First-principles data

| Compound | Space group | Functional | Remark | Magnetic moment [μB per formula unit] |
|---|---|---|---|---|
| FeNbI6 | P-31m | r²SCAN+U+rVV10 | the magnetic order is undecided | 0.00 |
| Ti5Ga3 | P63/mcm | r²SCAN | - | 1.77 |
| tetragonal GaAlMnTi | I4/mmm | LDA (VWN) | another spin order may be lower | 2.31 |
| cubic AuPd7 | Fm-3m | r²SCAN | - | 2.21 |
| LaMn2Ge2H | I4mm | r²SCAN | - | 0.00 |
| InGaS | P31m | r²SCAN+rVV10 | - | 0.00 |
| hexagonal Mn2ZrSr3O9 | P63/mmc | r²SCAN | - | 0.00 |
| monoclinic U2AsP | C2/c | r²SCAN+rVV10 | - | 0.00 |
| Fe3N | P-6m2 | r²SCAN | another spin order may be lower | 6.79 |
| orthorhombic Pb2V3O18Se5 | Pnma | RPBE | it relaxed far from the starting structure; in its own antiferromagnetic order | 0.00 |
| orthorhombic PtNi4 | Imma | r²SCAN | - | 3.46 |
| orthorhombic Fe5Mn5Si6 | Amm2 | r²SCAN | - | 23.66 |
| PbBiO2Br | P4/mmm | r²SCAN | - | 0.00 |
| Cu2O(SeO3) | P213 | r²SCAN+U | - | 1.00 |
| rhombohedral Bi4SeS2 | R-3m | r²SCAN+D4 | - | 0.00 |
| tetragonal Au2Ti | I4/mmm | r²SCAN | other calculations of this phase find no net moment | 0.53 |
| tetragonal NiFeY2C | P4/mmm | r²SCAN | - | 0.00 |
| FeHf2O5 | Cmcm | GGA-PBE | - | 0.00 |
| orthorhombic NbLa3O7 | Cmcm | r²SCAN | - | 0.00 |
| trigonal UFe2O6 | P-31m | r²SCAN+U | - | 0.00 |
| orthorhombic CrTiLa2O7 | Cmc21 | PBE+U | another spin order may be lower | 2.00 |
| rhombohedral Ta4Ti2Ge2C3N | R-3m | r²SCAN | - | 0.00 |
| rhombohedral SmKS2 | R-3m | GGA-PBE | 4f moments left out | 0.00 |
| Ni4AlSi3 | R3 | GGA-PBEsol | - | 0.00 |
| monoclinic tristrontium uranate | P21/c | r²SCAN+U | - | 0.00 |
| In2Si2O7 | C2/m | HSE | - | 0.00 |
| cubic VNi3Te4 | P-43m | r²SCAN | - | 2.44 |
| tetragonal YInP2O8 | I-4m2 | r²SCAN | - | 0.00 |
| monoclinic In3TlK2O6 | C2/m | r²SCAN | - | 0.00 |
| orthorhombic KRbS | Pnma | r²SCAN+rVV10 | - | 0.00 |
| monoclinic Hf2Rb3I7 | C2/c | r²SCAN+rVV10 | - | 0.00 |
| cubic double perovskite OsNaBa2O6 | - | HSE | - | 1.0 |